Compound & Symmetry & Functional & Total spin moment [μB per formula unit] \\
\hline
La3Zn2Si2 & Immm & DFT-r2SCAN & 0.00 \\
KLuPo2 & P63/mmc & r2SCAN+rVV10 & 0.00 \\
tetragonal PtNi₈ & I4/mmm & EV93 & 5.69 \\
hexagonal Ti₃Mo₂C₃N₂ & P6₃/mmc & DFT-r2SCAN & 0.00 \\
Ba2As2O7 & Pnma & DFT-HSE06 & 0.00 \\
triclinic SnI₂Cl₆ & P1̄ & optB86b-vdW & 0.00 \\
orthorhombic Li₃CuO₂(O₂) & Cmcm & DFT-PBE & 0.37 \\
tetragonal Li₂EuGeS₄ & I4̄2m & BEEF-vdW & 7.00 \\